DFT results

Calculations on La2TeS2 [Immm] with r2SCAN+rVV10 yield a splitting of the top two valence bands of 0.40 eV.

Calculations on BaSrAs2 [P-62m] with r2SCAN+rVV10 yield a splitting of the top two valence bands of 0.00 eV.

With r2SCAN+rVV10, we obtain for trigonal MgMn2O8 [P-3m1] a splitting of the top two valence bands of 0.00 eV.

Calculations on DyP5 [P21/m] with r²SCAN yield a splitting of the top two valence bands of 0.19 eV.

With r2SCAN+rVV10, we obtain for triclinic C10H14B2Cl4N2O4Pt [P-1] a splitting of the top two valence bands of 0.01 eV.

With r²SCAN, we obtain for orthorhombic BaGa2O4 (barium gallate) [Ama2] a splitting of the top two valence bands of 0.00 eV.

Calculations on BaLaCdNbO6 [P1] with r²SCAN yield a splitting of the top two valence bands of 0.11 eV.

With r2SCAN+rVV10, we obtain for Na3SbTe3 [P213] a splitting of the top two valence bands of 0.00 eV.

Calculations on monoclinic C2N3Na [P2_1/c] with r²SCAN yield a splitting of the top two valence bands of 0.00 eV.

Calculations on monoclinic CeCs2Na2O4 [C2/m] with r²SCAN yield a splitting of the top two valence bands of 0.05 eV.

Calculations on orthorhombic ordered Cs0.2K0.8Cl [Immm] with r2SCAN+rVV10 yield a splitting of the top two valence bands of 0.01 eV.

Calculations on tetragonal FePdSb2Zr2 [I-42d] with r²SCAN yield a splitting of the top two valence bands of 0.00 eV.